Calculated properties

## orthorhombic InGa4Sb5 (Cmc21)
HSE results
unit-cell volume: 1202 Å³
number of formula units Z: 4

## KBaMoF6 (P-31c)
r2SCAN+U results
conventional cell volume (Z = 2): 311.6 Å³
volume per atom: 17.31 Å³

## half-Heusler TiNiGe (F-43m)
LDA results
unit cell volume (12 atoms): 169.8 Å³

## orthorhombic BiInS3 (Pnma)
r2SCAN+rVV10 results
cell volume V: 477.6 Å³
number of atoms in the cell: 20